## La2NiRuO6 [No. 148]
r2SCAN+U results
unit-cell volume (hexagonal axes): 366.6 Å³
number of formula units Z: 3
volume per atom: 12.22 Å³

## CsRbHCl [R3m]
HSE06 results
unit-cell volume (hexagonal axes): 424.6 Å³
number of formula units Z: 3
volume per atom: 35.38 Å³

## HfTaGe4 [No. 12]
LDA results
unit-cell volume (12 atoms): 196.0 Å³

## TiInSi [No. 63]
r2SCAN results
unit-cell volume: 209.2 Å³
number of formula units Z: 4
volume per atom: 17.43 Å³

## RbNaZn2Bi2 [No. 164]
PBEsol+D3 results
remark: doubtful: it relaxed to a cell whose proportions differ from the given one's by over 8%
unit-cell volume (6 atoms): 167.7 Å³

## Sr2IrAuC [No. 123]
PBEsol results
unit-cell volume: 111.8 Å³
number of formula units Z: 1
volume per atom: 22.36 Å³

## TiNbTe4 [No. 10]
r2SCAN+rVV10 results
unit-cell volume: 164.2 Å³
number of atoms in the cell: 6
volume per atom: 27.36 Å³

## TaW2Mo [No. 216]
r2SCAN results
unit-cell volume (Z = 4): 259.8 Å³